With DFT (r2SCAN), we obtain for Sc₃CO₂ (space group Immm, #71) a nearest-neighbour Sc–C distance of 2.23 Å and a nearest-neighbour Sc–O distance of 2.25 Å.

Calculations on a Rb vacancy (V_Rb) in Rb₅LiO₂Te (space group P4/mmm, #123) (at (0, 0, 0), Wyckoff 1a) with r2SCAN+rVV10 with HSE06 band edges (remark: further charges may be stable) yield a zero-phonon line for electron capture in charge state 0 of 1.32 eV, a lattice reorganization energy λ (e⁻ capture, initial q = 0) of 0.45 eV, a mean phonon energy E_ph for capture of an electron by the 0 charge state of 35 meV, a lower-bound Huang-Rhys factor for capture of an electron by the defect with charge 0 of 13.0, a classical activation energy for non-radiative electron capture by a centre of charge 0 of 0.41 eV and a vertical emission energy for radiative electron capture by the 0 state of 0.86 eV.

Calculations on Sr2CeO4 (space group Pbam) with r2SCAN+rVV10 yield a calculated VBM–CBM gap of 2.55 eV.

With hybrid DFT (HSE06), we obtain for beta-NaCaAlF₆ a calculated minimum vertical gap between the valence and conduction bands of 9.60 eV and a bandgap calculated with spin–orbit coupling (SOC) of 9.58 eV.

Calculations on Y₈InSn₅ (space group I4̄, #82) with DFT (r2SCAN) yield a formation enthalpy of -0.81 eV/atom.

With vdW-DF3-opt2, we obtain for CsCu₂Sb (space group P42₁2, #90) a total magnetic moment per atom of 0.00 Bohr magnetons per atom.

With r2SCAN+rVV10, we obtain for C₈H₁₈Cl₂N₂O₂Zn (space group P1̄, #2) a band gap pressure coefficient of 139 meV/GPa, a calculated derivative of the band gap with respect to ln V of -1.99 eV, a calculated logarithmic volume derivative of the minimum direct bandgap of -1.99 eV and a bulk modulus of 14.3 GPa.

Calculations on the 121Sb Mössbauer spectrum of ordered Sr₀.₅Ca₀.₅SbAs (space group Pm, #6) with r2SCAN+rVV10 yield an average Mössbauer isomer shift (IS) referenced to InSb of -1.28 mm/s.

With r2SCAN+U, we obtain for MgMo2O4 (space group Fd-3m) a V/N of 12.1 Å3/atom.

Calculations on ilmenite-type CuVO₃ (space group R3̄, #148) with r2SCAN+U yield an optical birefringence at 589 nm of 0.001.

With BEEF-vdW, we obtain for Pb7SSe4Te2 (space group R-3m) (remark: doubtful: it includes the strain energy of another functional's geometry) a formation enthalpy of -0.54 eV/atom.

Calculations on YRh3P (space group I4mm) with DFT (r2SCAN) yield an unscreened plasma energy of the conduction electrons of 3.57 eV, a lowest plasmon frequency of 11.36 eV, a −Re(ε)/Im(ε) at a wavelength of 633 nm of 0.01, an absorptance averaged over the solar spectrum in the opaque limit of 39 %, a fraction of daylight transmitted by a 10-nm-thick film of 19 % and an energy width ΔE of the hyperbolic window of 0.00 eV.

Calculations on SO₂ (space group Aea2, #41) with r2SCAN+rVV10 yield a shear modulus of 6.5 GPa, an elastic modulus (E) of 16.4 GPa, a ν of 0.27, a crystallographic density D_x of 2.09 g cm⁻³, a bulk modulus of 11.6 GPa and a universal anisotropy index A^U of 1.8. As measured, SO2 (phase not stated) has a density of 1.9 g/cm³.

Calculations on Sr₅(AsO₄)₃(O₂) (space group P6₃/m, #176) with DFT (r2SCAN) yield a bulk modulus of 72.2 GPa.

With r2SCAN+U and HSE06, we obtain for KNiH₉C₂O₁₀ (space group P1̄, #2) (remark: has imaginary modes) a high-frequency dielectric constant of 2.38, a real part of the refractive index of 1.54, a double refraction of 0.142, a sub-bandgap reflectance of 0.045, an α_el of 15.4 Å³ per formula unit and a highest polar LO phonon frequency of 3562 cm^-1.

Calculations on Pt₂P (space group Cmc2₁, #36) with DFT (r2SCAN) yield a nearest-neighbour Pt–P distance of 2.26 Å.